First-principles data

| formula | symmetry | method | result |
|---|---|---|---|
| Sc<sub>4</sub>SbTeS<sub>2</sub> | #10 | PET-MAD-S 1.6 (machine-learned potential) | volume of the conventional unit cell 169.3 Å³; number of formula units Z 1 |
| Pb<sub>7</sub>Pt<sub>3</sub> | #229 | MACE-MPA-0 (machine-learned potential) | cell volume (Z = 4) 1033 Å³ |
| Zn<sub>3</sub>Mg<sub>2</sub>O<sub>5</sub> | #160 | rigid-ion Morse (force field) | unit cell volume (hexagonal axes) 355.0 Å³; number of formula units Z 3; volume per atom 11.83 Å³ |
| Ti<sub>2</sub>Sr<sub>3</sub>O<sub>5</sub>F<sub>4</sub> | #139 | DFT-r2SCAN | unit cell volume (Z = 2) 350.8 Å³; volume per atom 12.53 Å³ |
| Fe2CoSn3 | Cmmm | DFT-r2SCAN | volume of the unit cell 219.0 Å³; number of formula units Z 2 |
| PbTeO<sub>3</sub> | #76 | DFT-r2SCAN | unit cell volume 345.2 Å³; number of atoms in the cell 20 |
| CaBaSi<sub>2</sub>N<sub>4</sub> | #14 | r2SCAN+rVV10 | cell volume V 442.6 Å³; number of formula units Z 4 |
| Zr3Fe4Sb2 | P-62m | DFT-PBEsol | unit cell volume (9 atoms) 146.8 Å³ |
| HfSTe | #12 | DFT (LDA) | cell volume (12 atoms) 308.0 Å³; volume per atom 25.67 Å³ |
| Sn<sub>2</sub>LiK<sub>4</sub>N<sub>3</sub> | #19 | DFT-r2SCAN | unit cell volume 2290 Å³; number of atoms in the cell 80 |
| KLuS2 | P-3m1 | DFT-HSE06 | cell volume (Z = 1) 101.2 Å³; volume per atom 25.29 Å³ |
| HgCd<sub>4</sub>Se<sub>2</sub>Te<sub>3</sub> | #44 | DFT-PBE | unit cell volume (20 atoms) 677.4 Å³ |
| Nb2S9 | P-1 | r2SCAN+rVV10 | unit cell volume (Z = 2) 493.0 Å³; volume per atom 22.41 Å³ |
| PaHo<sub>3</sub>Rb<sub>3</sub>S<sub>8</sub> | #166 | r2SCAN+rVV10 | unit cell volume (hexagonal axes, Z = 3) 1285 Å³; volume per atom 28.56 Å³ |
| Al<sub>2</sub>Ga<sub>2</sub>Sc<sub>3</sub>N<sub>7</sub> | #160 | PET-OMat-S+D3(BJ) (machine-learned potential) | cell volume V (hexagonal axes) 415.3 Å³; number of formula units Z 3 |
| hcp Cu | - | PET-OMAD-S (machine-learned potential) | volume of the conventional unit cell 22.67 Å³; number of atoms in the cell 2; volume per atom 11.34 Å³ |
| Ga3AlN4 | P-43m | GFN1-xTB (tight binding) | cell volume V 102.0 Å³; number of atoms in the cell 8; volume per atom 12.75 Å³ |
| Mo<sub>7</sub>Cu<sub>16</sub>O<sub>32</sub>Te | #23 | r2SCANh | conventional cell volume 1640 Å³; number of formula units Z 2 |
| cubic SnSrO<sub>3</sub> | - | DFT-PBE | unit-cell volume (5 atoms) 68.98 Å³ |
| Cu<sub>2</sub>SiO<sub>6</sub>Se | #14 | HSE06+D3 | cell volume 482.8 Å³; number of atoms in the cell 40 |
| rutile RuO<sub>2</sub> | - | DFT-PBEsol | unit cell volume 61.67 Å³; number of formula units Z 2 |
| spinel ZnGa2O4 | Fd-3m | r2SCAN+D4 | cell volume (Z = 8) 572.9 Å³; volume per atom 10.23 Å³ |
| Sb<sub>2</sub>GaP<sub>3</sub> | #187 | DFT-PBEsol | unit-cell volume (6 atoms) 147.1 Å³; volume per atom 24.52 Å³ |
| ZrCu<sub>4</sub>S<sub>4</sub> | #121 | DFT-r2SCAN | conventional cell volume 330.5 Å³; number of formula units Z 2; volume per atom 18.36 Å³ |